scheelite-type barium tungsten oxide, V_{W} by r2SCAN with HSE06 band edges → number of unpaired electrons (q = -4) 0.00, number of unpaired electrons (q = -6) 0.00
Cu2HgO4 (I41/a, #88), Cu_{Hg} by r2SCAN with HSE06 band edges → number of unpaired electrons (q = 0) 1, number of unpaired electrons (q = -1) 0.00
15R-carborundum, C_{i} by r2SCAN with HSE06 band edges → number of unpaired electrons (q = +2) 0.00, number of unpaired electrons (q = +1) 1, number of unpaired electrons (q = 0) 2, number of unpaired electrons (q = -1) 1
Ge(TeO3)2 (P21/c), interstitial H by r2SCAN with HSE06 band edges → number of unpaired electrons (q = +1) 0.00, number of unpaired electrons (q = 0) 1, number of unpaired electrons (q = -1) 0.00